Calculated properties

* FeRhSi (#129): r2SCAN meta-GGA L* 78, CIE 1976 a* coordinate -1, CIELAB b* -1, CIE 1976 a,b chroma 2
* Y2PtCu3Ga4 (#115): r2SCAN meta-GGA L* 80, CIE 1976 a* coordinate 7, CIELAB b* 12, CIE 1976 a,b chroma 14
* U2RuC2 (I4/mmm): r2SCAN meta-GGA L* 78, CIE 1976 a* coordinate 0.00, CIELAB b* 0.00, CIE 1976 a,b chroma 0.00
* NiIr2Zn (#12): r2SCAN meta-GGA L* 84, CIE 1976 a* coordinate 1, CIELAB b* 4, CIE 1976 a,b chroma 4
* Mg6Ni2In (Immm): r2SCAN meta-GGA L* 86, CIE 1976 a* coordinate -1, CIELAB b* -2, CIE 1976 a,b chroma 2
* MgNi2Sb (Fm-3m): r2SCAN meta-GGA L* 82, CIE 1976 a* coordinate -8, CIELAB b* 12, CIE 1976 a,b chroma 14
* Ca2PdZn6 (P-3m1): r2SCAN meta-GGA L* 91, CIE 1976 a* coordinate -3, CIELAB b* 5, CIE 1976 a,b chroma 6
* Sc3Hf2Zr (#11): r2SCAN meta-GGA L* 79, CIE 1976 a* coordinate 0.00, CIELAB b* -2, CIE 1976 a,b chroma 2
* Pd8InGe2 (#71): r2SCAN meta-GGA L* 83, CIE 1976 a* coordinate -1, CIELAB b* 4, CIE 1976 a,b chroma 4
* Ca3AgAl3Ge2 (#189): r2SCAN meta-GGA L* 81, CIE 1976 a* coordinate -4, CIELAB b* 4, CIE 1976 a,b chroma 6
* Sr2Pd4AuAs3 (P-4m2): r2SCAN meta-GGA L* 75, CIE 1976 a* coordinate 0.00, CIELAB b* 10, CIE 1976 a,b chroma 10
* BaRh3 (#166): r2SCAN meta-GGA L* 82, CIE 1976 a* coordinate 0.00, CIELAB b* 4, CIE 1976 a,b chroma 4
* ordered In0.5Ga1.5Sn (#65): r2SCAN meta-GGA L* 95, CIE 1976 a* coordinate 0.00, CIELAB b* -1, CIE 1976 a,b chroma 1
* ordered LaSe0.5S0.5 (#59): r2SCAN+rVV10 L* 59, CIE 1976 a* coordinate 25, CIELAB b* 10, CIE 1976 a,b chroma 27
* Fe5Co2 (#139): r2SCAN meta-GGA L* 78, CIE 1976 a* coordinate 1, CIELAB b* 2, CIE 1976 a,b chroma 2
* Y4AlGe8 (Pmm2): r2SCAN meta-GGA L* 81, CIE 1976 a* coordinate 1, CIELAB b* 6, CIE 1976 a,b chroma 6
* BaCu2S3 (#71): r2SCAN meta-GGA L* 65, CIE 1976 a* coordinate -5, CIELAB b* 32, CIE 1976 a,b chroma 32
* La3RhAuO (#11): r2SCAN meta-GGA L* 69, CIE 1976 a* coordinate 7, CIELAB b* -2, CIE 1976 a,b chroma 8
* RhIrPt2 (#119): r2SCAN meta-GGA L* 91, CIE 1976 a* coordinate -1, CIELAB b* 2, CIE 1976 a,b chroma 2
* Sr2PdAu3As4 (#115): r2SCAN meta-GGA L* 68, CIE 1976 a* coordinate 8, CIELAB b* -2, CIE 1976 a,b chroma 8
* Ca2Sc2Sb2P (#139): r2SCAN+rVV10 L* 67, CIE 1976 a* coordinate 3, CIELAB b* -7, CIE 1976 a,b chroma 8
* CaSc2In9 (#123): r2SCAN meta-GGA L* 88, CIE 1976 a* coordinate -1, CIELAB b* 6, CIE 1976 a,b chroma 6
* Cu2Zn3Al (#70): r2SCAN meta-GGA L* 90, CIE 1976 a* coordinate -1, CIELAB b* 1, CIE 1976 a,b chroma 1
* Ag2PSe4 (#63): r2SCAN meta-GGA L* 56, CIE 1976 a* coordinate -3, CIELAB b* -8, CIE 1976 a,b chroma 9
* FeRhIrGa (F-43m): r2SCAN meta-GGA L* 79, CIE 1976 a* coordinate 0.00, CIELAB b* -1, CIE 1976 a,b chroma 1
* K2PaTe3O12 (#166): r2SCAN meta-GGA L* 36, CIE 1976 a* coordinate 0.00, CIELAB b* -10, CIE 1976 a,b chroma 10
* La4Mg3Co (#123): r2SCAN meta-GGA L* 80, CIE 1976 a* coordinate 0.00, CIELAB b* 0.00, CIE 1976 a,b chroma 0.00
* Ba21Al40 (#157): r2SCAN meta-GGA L* 79, CIE 1976 a* coordinate -1, CIELAB b* -1, CIE 1976 a,b chroma 1
* Pd8AuAs2 (C2/m): r2SCAN meta-GGA L* 79, CIE 1976 a* coordinate 0.00, CIELAB b* 3, CIE 1976 a,b chroma 3
* Sr2Pd4GeAs3 (#115): r2SCAN meta-GGA L* 80, CIE 1976 a* coordinate -3, CIELAB b* 29, CIE 1976 a,b chroma 30
* Pd5In2Ga (#55): r2SCAN meta-GGA L* 80, CIE 1976 a* coordinate 2, CIELAB b* 6, CIE 1976 a,b chroma 6
* La3Pd4Cu2 (#12): r2SCAN meta-GGA L* 75, CIE 1976 a* coordinate -5, CIELAB b* -1, CIE 1976 a,b chroma 5